Simulation summary

We ran HISS on BaYSe₂F (P4/mmm) (ε_biax = -3% in the (001) plane, all other strains zero) and found that its calculated min. direct gap is 3.075 eV.
When Ta3NbO10 (Cm) (at 8 GPa) is calculated with TM, the me* is 0.84 m0.
When BaPd2In (Pnma) (temperature: 980, phases: crystal) is calculated with r²SCAN, the AIMD crystal volume at 980 K is 25.69 Å³/atom.
We ran r²SCAN on La4Pt5Au2 (P2/m) and found that its Drude plasma energy ħΩ_p is 3.34 eV, its root-mean-square Fermi velocity is 4.90 ×10⁵ m/s, its resistivity–mean free path product (ρλ) is 23.2 ×10⁻¹⁶ Ω m², its smallest principal plasma frequency is 3.19 eV, its maximum plasma frequency is 3.59 eV and its ρλ product along the best axis is 19.6 ×10⁻¹⁶ Ω m².
When fluorite cadmium difluoride (Fm3̄m) (uniaxial strain ε = -2.25% along [111]) is calculated with PBEsol, the min. optical phonon freq. at Γ (imag. as negative) is 209.3 cm⁻¹.
When FeCoRh₄Ga₂ (P4/mmm) is calculated with r²SCAN, the Fe 3d PDOS per atom integrated over occupied states is 6.4, the Fe 3d-band center vs. EF (occupied states) is -3.90 eV, the Co 3d PDOS per atom integrated over occupied states is 7.6, the Co 3d-band center vs. EF (occupied states) is -2.09 eV, the Rh 4d PDOS per atom integrated over occupied states is 8.4 and the Rh 4d-band center vs. EF (occupied states) is -2.80 eV.
We ran HSE06 on W₂MoSiC₄ (P3m1) (P3m1 chemical order, 40% hetero-pairs) (remark: doubtful: it includes the strain energy of another functional's geometry) and found that its E_rel (reference: P3m1 ordering, 20% unlike pairs) is 4.511 meV per atom.
When the ZrTe₂/1L-MoS₂ contact is calculated with r2SCAN+rVV10 with HSE06 band edges (remark: this method failed a lab check: a barrier's change between two contacts, against spectra), the n-type SBH is 0.816 eV and the p-type SBH is 1.26 eV.
When the (001) surface of CoPd₅ (Cmmm) (CoPd₂ termination above 3 Pd) is calculated with r²SCAN, the WF is 4.8 eV.
We ran r²SCAN on KHgF₄ (I4/mcm) and found that its conduction-band density-of-states effective mass is 37 m0, its effective DOS Nc (T = 300 K) is 5.6e+21 cm^-3, its energy of the next same-spin conduction band above the lowest conduction band is 0.00 eV, its hole DOS mass mdh is 29 m0, its effective DOS Nv (T = 300 K) is 3.8e+21 cm^-3 and its energy offset ΔE to the next same-spin valence band is 0.00 eV.
When AmS (Fm-3m) is calculated with r²SCAN, the absolute local spin moment on Am including SOC is 6.17 Bohr magnetons and the total spin magnetization with SOC is 6.76 μB per formula unit.
When RhPd3Cu12 (P4/mmm) is calculated with r²SCAN, the unscreened Drude plasma frequency ħω_p is 5.85 eV, the smallest eigenvalue of the unscreened plasma frequency tensor is 5.68 eV, the negative of the ratio of the real to the imaginary part of the permittivity at 633 nm is 0.53, the opaque-surface solar absorptance α_sol is 33 %, the luminous transmittance of a 10 nm thick film is 27 % and the width of the photon-energy range with hyperbolic dispersion is 0.00 eV.